PBEsol gives Zr5Mn3 in P4/mmm an a of 3.175 Å, a unit-cell edge length c of 13.55 Å, a density ρ of 7.550 g/cm3 and an average nearest-neighbour interatomic distance of 2.699 Å.
SG4 gives KGeAs in R3m a compression modulus of 35 GPa.
r2SCAN+rVV10 predicts that BaSc2Sb2 in I4/mmm has an elastic stiffness constant C11 of 76.0 GPa, an elastic stiffness constant C12 of 29.7 GPa, an elastic stiffness constant C13 of 25.7 GPa, an elastic stiffness constant C33 of 56.9 GPa, an elastic stiffness constant C44 of 21.3 GPa and an elastic stiffness constant C66 of 18.9 GPa.
r2SCAN+U gives Na2NiInO4 in P2/m a ΔHf of -1.59 eV atom⁻¹.
r2SCAN gives SrSi(BO3)2 in R-3 (temperature: 300 K) a phonon frequency below which 50% of the heat is carried for a grain size of 100 nm of 148 cm-1 and a phonon frequency below which 90% of the heat is carried for a grain size of 100 nm of 421 cm-1.
r2SCAN predicts that the 121Sb Mössbauer spectrum of Ba2TbSbO6 in Fm-3m has a Sb IS vs. InSb of 8.39 mm/s and a signed quadrupole coupling constant (QCC) of Sb of 0.00 mm/s.
r2SCAN predicts that Y4Zr2Sn3N3 in C2/c has an ωp of 2.33 eV, an rms Fermi velocity ⟨v_F²⟩^(1/2) of 3.61 ×10⁵ m/s, an electrical resistivity times electron MFP of 36.6 ×10⁻¹⁶ Ω m², an ωp,min of 1.58 eV, a largest intraband plasma frequency of 2.74 eV and a ρ0λ along the best axis of 29.3 ×10⁻¹⁶ Ω m².
r2SCAN with HSE06 band edges gives Yb_Ag in Ag2ZnIn2S5 in Cm (2a site (0, 0, 0), most favorable growth conditions for the defect) (remark: further charges may be stable) a defect formation energy E^f for a mid-gap Fermi level of 0.76 eV.